Calculated properties

Formula & Space group & Functional & Result \\
\hline
KMoCl6 & Cm & r2SCAN+U+rVV10 & cell volume V (Z = 2) 449.3 Å³ \\
CdZnGe$_2$P$_4$ & #82 & DFT-HSE06 & cell volume V 340.6 Å³; number of formula units Z 2; volume per atom 21.29 Å³ \\